Within r2SCAN+rVV10, Cu2ZnSiTe4(001) [I-42m] on CdSe(100) [F-43m] is found to have a work of separation W_sep of 0.919 J/m2, a closest atomic contact across the interface of 2.40 Å and an interface dipole (ID) of -0.529 eV. Within r2SCAN+rVV10, AlSb(111)B [F-43m] on Bi4Te3(10-14) [R-3m] is found to have a work of separation W_sep of 0.777 J/m2, a closest atomic contact across the interface of 2.61 Å and an interface dipole (ID) of 0.280 eV. Cu(100) [Fm-3m] on WSi2(001) [I4/mmm] was studied in r2SCAN+rVV10, where its work of separation W_sep equals 3.37 J/m2, its closest atomic contact across the interface equals 2.22 Å and its Φ(Cu) − Φ(WSi2) equals 0.0589 eV. P6/mmm YCo5(10-10) on P4/mmm MnIr(110) was studied in r2SCAN+rVV10, where its work of separation W_sep equals 4.52 J/m2, its closest atomic contact across the interface equals 2.29 Å and its Φ(YCo5) − Φ(MnIr) equals 0.00 eV. VN(100) [Fm-3m] on CsS(101) [Immm] was studied in r2SCAN+rVV10 (remark: this method failed a lab check: work of separation), where its work of separation W_sep equals 0.510 J/m2. Within r2SCAN+rVV10, NiSi(011) [Pnma] on Ag3PS4(110) [Pmn21] (remark: this method failed a lab check: work of separation) is found to have a work of separation W_sep of 1.25 J/m2. Within r2SCAN+rVV10, CrSb(10-10) [P63/mmc] on PdGa(110) [P213] is found to have a work of separation W_sep of 2.05 J/m2, a closest atomic contact across the interface of 2.59 Å and a Φ(CrSb) − Φ(PdGa) of 0.281 eV. P63/mmc Hf3Al3C5(0001) on Fm-3m Cu(111), fit 2 was studied in r2SCAN+rVV10, where its work of separation W_sep equals 3.23 J/m2, its closest atomic contact across the interface equals 2.38 Å and its Φ(Hf3Al3C5) − Φ(Cu) equals -1.63 eV.